Calculated properties

CaV4O11 in C2/m / r2SCAN / highest zone-centre vibrational wavenumber excluding the longitudinal-optical (LO) shift 1082 cm⁻¹ / position of the strongest Raman peak between 120 and 400 cm⁻¹ 156 cm⁻¹ / Raman efficiency of the most intense line between 120 and 400 cm⁻¹ 797.3 10⁻⁹ per cm and steradian / peak area of the strongest Raman mode in the 120–400 cm⁻¹ region normalized to the area of the entire spectrum 24 % / total Raman dS/dΩ (non-LO modes, 120–400 cm⁻¹) 1692.4 10⁻⁹ per cm and steradian